When the (210) surface of Co3NiAlSi3 [P21] (no spin) is calculated with r2SCAN, the surface energy is 2.21 J/m².
When B6CaNi12 (10-11) [No. 166] (terminated by half a plane of Ca, with 2 Ni beneath) is calculated with r2SCAN, the surface energy is 2.18 J/m².
We ran r2SCAN on CoGa4 (0001) [No. 166] (Ga-terminated, with Ga and Co beneath) and found that its surface energy is 1.21 J/m².
When PSSe2Zn (10-2) [No. 2] is calculated with r2SCAN, the surface energy is 0.12 J/m².
We ran r2SCAN+rVV10 on the (001) surface of PSe [P21/c] and found that its surface energy is 0.14 J/m².
When the (001) surface of CdSnO3 [Pnma] is calculated with r2SCAN, the surface energy is 1.37 J/m².
When the (01-13) surface of Ba5Ta4O15 [P-3m1] is calculated with r2SCAN, the surface energy is 0.92 J/m².
We ran r2SCAN on the (10-13) surface of Y2ZrN3 [P-3m1] and found that its surface energy is 1.62 J/m².
We ran WC on the (11-20) surface of BaCuZn2 [R-3m] (4.3 Å film) and found that its surface energy is 1.09 J/m².
We ran r2SCAN+rVV10 on the (001) surface of Hf3Te2 [I4/mmm] (ending in Te over Hf) and found that its surface energy is 0.23 J/m².
We ran r2SCAN on Al2H3O9P3 (10-11) [No. 176] (H-terminated, with O and AlPO beneath) and found that its surface energy is 0.33 J/m².
When the (350) surface of Cs2NiAs2 [Cmcm] (no spin) is calculated with r2SCAN (remark: perhaps lowered by a distortion), the surface energy is 0.34 J/m².
When the (001) surface of σ-Ta2Al [P42/mnm] (ending in half a plane of Ta over Ta6Al5) is calculated with r2SCAN, the surface energy is 2.48 J/m².
We ran LDA on the (010) surface of BiAs3Se6 [P21/m] (5.7 Å film) (remark: doubtful: it includes the strain energy of another functional's geometry) and found that its surface energy is 0.49 J/m².
We ran r2SCAN on Bi2CuY (101) [No. 129] (8.1 Å thin film) and found that its surface energy is 0.56 J/m².
We ran PBEsol on Nb2Re3Ta2 (107) [No. 139] and found that its surface energy is 3.17 J/m².
We ran r2SCAN on GaO3Sc (10-10) [No. 185] (O-terminated, with ScGaO, O and GaO3Sc beneath) and found that its surface energy is 1.36 J/m².
When BrN3Pr6S4 (102) [No. 62] (S-terminated, with 2 Pr beneath) is calculated with r2SCAN, the surface energy is 0.83 J/m².
We ran r2SCAN on the (100) surface of SrIr2SnSb [P4/nmm] (6.6 Å film) and found that its surface energy is 0.98 J/m².
We ran r2SCAN+D4 on Sb8Te9 (0001) [No. 166] and found that its surface energy is 0.14 J/m².
We ran r2SCAN+D4 on Se7Ti (10-4) [No. 11] and found that its surface energy is 0.23 J/m².
We ran r2SCAN on wurtzite MnSe (10-10) (MnSe-terminated, with MnSe beneath) and found that its surface energy is 0.45 J/m².
We ran r2SCAN on the (110) surface of Ni3Cu [Pm-3m] and found that its surface energy is 2.33 J/m².
We ran r2SCAN+rVV10 on CuP15 (1-10) [No. 2] (P-terminated, with P, P, 2 P, P and P beneath) and found that its surface energy is 0.20 J/m².
We ran HSE06 on the (110) surface of NbMnIrAl [F-43m] (10.7 Å film) (remark: doubtful: it includes the strain energy of another functional's geometry) and found that its surface energy is 1.67 J/m².
We ran PBEsol on CoNi2Pt2Si4 (11-20) [No. 156] (7.8 Å thin film) and found that its surface energy is 1.74 J/m².
We ran r2SCAN on Ni7Zr2 (110) [No. 12] (terminated by half a plane of Ni, with Zr, Ni and Ni beneath) and found that its surface energy is 2.48 J/m².
When La5O12Ta2 (10-1) [No. 12] is calculated with r2SCAN, the surface energy is 0.95 J/m².
When CaF4Zn (001) [No. 88] is calculated with r2SCAN, the surface energy is 0.60 J/m².
We ran SCAN+rVV10 on La3NSeTe (010) [No. 11] (6.3 Å thin film) (remark: doubtful: it includes the strain energy of another functional's geometry) and found that its surface energy is 0.95 J/m².
When Hf4N3 (10-17) [No. 166] is calculated with PBEsol, the surface energy is 1.82 J/m².
We ran r2SCAN on O8SiZr3 (100) [No. 121] and found that its surface energy is 1.50 J/m².